Simulation summary

1. Ti$_{4}$Nb$_{3}$Bi (P4/mmm): r²SCAN (remark: The state that began with all its spins parallel has lost its moments, and lies 31 meV per spin above this order in r2SCAN, which is far less than parallel spins do in the model. So its spins don't follow the model, and none of these values can be relied on) AFM ordering temperature (T$_{N}$) 806 K, T$_{MF}$ 975 K, magnon band width 493 meV, highest magnon speed 130 km s⁻¹